Computed values

[PET-MAD-S 1.6 (machine-learned potential)] Zr6GeBi2 (space group P-6): energy of formation = -0.51 eV/atom
[r²SCAN+U] Cs2UBr5F (space group Cm): energy of formation = -2.20 eV/atom
[r²SCAN] orthorhombic VHoB4 (space group Pbam): energy of formation = -0.80 eV/atom
[r²SCAN+rVV10] orthorhombic Ga4AgS7 (space group Pmn2_1): energy of formation = -0.58 eV/atom
[LDA] rhombohedral TeSeO6 (space group R-3), superlattice with 1/1 periodicity (remark: doubtful: it includes the strain energy of another functional's geometry): energy of formation = -0.89 eV/atom
[r²SCAN] orthorhombic Ru2TaP (space group Pnma): energy of formation = -0.67 eV/atom
[r²SCAN] tetragonal lithium calcium germanate (space group I-42m): energy of formation = -2.45 eV/atom
[r²SCAN] tetragonal CdYb2Ge2 (space group P4/mbm): energy of formation = -0.67 eV/atom